Calculated properties

Within r2SCAN, ScPaTiO6 (P-31c) is found to have an energy above hull of 52 meV/atom, a cohesive energy of 7.23 eV/atom, a density of 6.27 g/cm³ and a formation energy with spin-orbit coupling of -3.670 eV/atom.
Within r2SCAN, Mg2PdAu4Zn (P4/mmm) is found to have a unscreened plasma energy of free electrons of 7.45 eV, a least unscreened plasma energy over polarisations of 6.95 eV, a plasmonic quality −ε1/ε2 at 633 nm of 0.98, a sunlight absorbed by an opaque piece of 23 %, a daylight through a 10 nm film of 32 % and a width of hyperbolic range of 0.00 eV.
Within r2SCAN+rVV10, corrected for spin-orbit coupling, half-Heusler YPtSb is found to have a formation energy of -1.32 eV/atom.
Al on Ti's site in anatase TiO2 (I41/amd) was studied in r2SCAN (remark: the host may rearrange around Al_Ti(+1)), where its transition level above valence band (+1/0) equals -0.02 eV.
Within r2SCAN+rVV10, the single-layer HfS2/PdBi2 interface is found to have a unrelaxed work of separation of 0.412 J/m², a spacing of 3.249 Å, a work function of the contact of 3.799 eV and a change of vacuum level on adding the sheet of 1.278 eV.
Within r2SCAN+rVV10, ZnIn2Te4 (I-4) is found to have a density of 5.69 g/cm³ and a cohesive energy of 2.88 eV/atom. In the lab, it shows a density of 5.83 g/cm³ (defect chalcopyrite).
Within r2SCAN+rVV10, BiGaV2S6 (P21/m) is found to have an electrons per atom (filled shells, Bi 6s) of 1.9, a band centre from the valence band top (filled shells, Bi 6s) of -10.77 eV, an electrons per atom (filled shells, Bi 6p) of 2.2, an electrons per atom (filled shells, Ga 4s) of 1.0, a band centre from the valence band top (filled shells, Ga 4s) of -8.29 eV and an electrons per atom (filled shells, Ga 4p) of 1.7.
In3Al2P4As (R3m) was studied in vdW-DF3-opt1 (remark: doubtful: it includes the strain energy of another functional's geometry), where its formation energy equals -0.34 eV/atom.
Within r2SCAN, LaPdIn (P-62m) is found to have a quadrupole coupling size (In) of 48.9 MHz and a highest NQR line (In) of 7.81 MHz.
Within r2SCAN+rVV10 shifted to the HSE06 gap, Pb2SnS2Cl2 (C2/m) is found to have a refractive index at long wavelengths of 2.58, an electronic permittivity of 6.65, a refractive index at 589 nm of 2.86, a birefringence at long wavelengths of 0.295, a birefringence at 589 nm of 0.539 and an onset of direct absorption at 1 per μm of 1.86 eV.
Cs2GeSe2S (C2/m) was studied in HSE06, where its theoretical band gap equals 3.08 eV.
Within r2SCAN, the Si 2p core level of Zn2SiO4-III (Pnma) (reference: silicon, in space group 227) is found to have a binding energy from the valence band top of 99.43 eV, a binding energy shift of 0.64 eV, an initial state part of the shift of -1.55 eV and a screening part of the shift of 2.20 eV.